At the PBE+D3(BJ) level, BiSbSeTe2 (R3m) shows a unit cell volume (hexagonal axes) of 459.8 Å³, a number of atoms in the cell of 15 and a volume per atom of 30.65 Å³. According to PBE, cubic perovskite rubidium lead trichloride has a volume of the unit cell (5 atoms) of 186.2 Å³.